First-principles data

PBEsol+D3 predicts that CsNa2Sb (Fm-3m) has a unit cell volume of 497.0 Å³, a number of atoms in the cell of 16 and a volume per atom of 31.06 Å³.

r2SCAN gives Ag4Au4Al (Cm) a unit cell volume of 307.8 Å³ and a number of atoms in the cell of 18.

PET-OMat-S (machine-learned potential) gives ZrTi3N4 (C2/m) a unit cell volume of 164.8 Å³ and a number of formula units Z of 2.

MACE-MPA-0 (machine-learned potential) predicts that TaAu (P4/nmm) has a unit cell volume of 71.54 Å³ and a number of atoms in the cell of 4.